DFT results

SSb₂Te₂ in P2/m by PET-OMat-S+D3(BJ) (machine-learned potential) -> unit cell volume (Z = 2) 290.5 Å³
CdThSe3 in Cmcm by r2SCAN -> unit cell volume 518.2 Å³, number of formula units Z 4, volume per atom 25.91 Å³